First-principles data

ScAlTiO5 (Cmc21), F substituting for O (site 4 of 5), 1 in 30; r²SCAN+rVV10; ΔE_sub: 0.1 eV
YScMg (I4mm); r2SCAN meta-GGA; intraband plasma frequency: 2.81 eV; root mean square (RMS) electron velocity on the Fermi surface: 3.35 ×10⁵ m/s; ρ·λ: 22.0 ×10⁻¹⁶ Ω m²; lowest free-carrier plasma energy: 2.57 eV; largest principal plasma frequency: 2.92 eV; ρλ product along the best axis: 21.4 ×10⁻¹⁶ Ω m²
Al3AsSb2 (I-4m2); DFT (PBEsol); formation energy: -0.2 eV/atom
Cs2AgF5 (P4/mmm); r2SCAN meta-GGA; formation energy: -2.2 eV/atom
Ca4Ir8P7 (P2_1/m); r2SCAN meta-GGA; ε2^inter(0.5 eV): 52; ε2^inter(0.75 eV): 28; ε2^inter(1 eV): 23; ε2^inter(1.25 eV): 18; ε2^inter(1.5 eV): 16; ε2^inter(2 eV): 15
Hf3Co7Ni2 (R-3m); r2SCAN meta-GGA; μ_0M_s: 0.65 T; spin polarisation at the Fermi level: -22 %
BaCaMnS3 (Cmcm); r²SCAN+rVV10 (remark: elastically unstable); elastic constant C11: 97.1 GPa; elastic constant C12: 36.1 GPa; elastic constant C13: 21.4 GPa; elastic constant C22: 76.5 GPa; elastic constant C23: 18.6 GPa; elastic constant C33: 73.1 GPa
amorphous Se0.77Ge0.23; r²SCAN+rVV10 (remark: a learned potential made the glass); average Z*(Ge): 2.36 e; average Z*(Se): -0.70 e
Pb2Ti3O8 (C2/m), Cr at the Ti position (CrTi), Wyckoff site 4h, x = 0, y = 0.26, z = 0.5, growth conditions giving the lowest defect formation energy; r²SCAN+rVV10 with HSE06 band edges; defect formation energy ΔHD,q (q = -1, EF = EV): 1.09 eV
Zn4Sn2TeSe5 (C2/m); DFT (PBEsol); elastic-constant Debye temperature TD: 257.1 K
lithium tungstate (Li2WO4) (Fd-3m), temperature: 600, bands: hse06, carriers: electrons, doping: 19; phonons at Γ and the response to a field (r²SCAN+U); static dielectric constant εs (AMSET input): 10.1; effective polar optical phonon energy: 69 meV
YAgSb2 (P4/nmm); PBEsol+SOC; phonon energy at which the cumulative resistivity at 77 K reaches 50% of its total: 13 meV